YGaAlN3 (Cm) / PBEsol / cell volume V 314.2 Å³ / number of formula units Z 4
In4GaTe5 (Immm) / PBEsol / cell volume V 566.2 Å³ / number of atoms in the cell 20 / volume per atom 28.31 Å³
S₂Zr (R3̄m) / r2SCAN+D3(BJ) / cell volume (hexagonal axes, Z = 3) 209.0 Å³ / volume per atom 23.23 Å³
BiCrO₃ (R3̄c) / PBEsol (remark: not the ground state) / unit cell volume (hexagonal axes, 30 atoms) 341.4 Å³ / volume per atom 11.38 Å³
ZrSiC2 (P63mc) / PET-OMat-S (machine-learned potential) / unit cell volume 108.5 Å³ / number of atoms in the cell 8 / volume per atom 13.57 Å³
Pd9NiAg2 (P4/mmm) / PBEsol / unit cell volume 174.4 Å³ / number of formula units Z 1
In₂PdZr (P4/mmm) / PBEsol / cell volume V 76.69 Å³ / number of formula units Z 1
B₃GaN₂Sb₂ (Imm2) / r2SCAN+D3(BJ) / cell volume (16 atoms) 263.8 Å³